Task: estimate the DFT-PBEsol result for Ti$_2$Mg intermetallic (No. 194) (remark: another spin order may be lower).
Answer: total spin moment 0.75 μB per formula unit

Task: estimate the r²SCAN+rVV10 result for KIrGe (P4/nmm).
Answer: total spin moment 0.00 μB per formula unit

Task: estimate the DFT-HSE06 result for CaN₂Sn (P6₃/mmc).
Answer: total spin moment 0.00 μB per formula unit

Task: estimate the r²SCAN+rVV10 result for Bi2 O4 Se1 Th1 (No. 123).
Answer: total spin moment 0.00 μB per formula unit

Q: What does DFT-HSE06 give for the dysprosium nickel antimonide DyNiSb$_2$ (No. 129) (remark: other calculations of this phase find no net moment)?
A: The total spin moment is 5.08 μB per formula unit.

Q: What does MS-PBEl give for the praseodymium silver antimonide PrAgSb$_2$ (No. 129) (remark: other calculations of this phase find no net moment)?
A: The total spin moment is 2.07 μB per formula unit.

Q: What does DFT-r2SCAN give for the strontium calcium aluminum oxide SrCa$_3$Al$_{16}$O$_{28}$ (No. 3)?
A: The total spin moment is 0.00 μB per formula unit.

Task: estimate the DFT-HSE06 result for Au1 F3 Lu2 O2 (No. 166).
Answer: total spin moment 0.00 μB per formula unit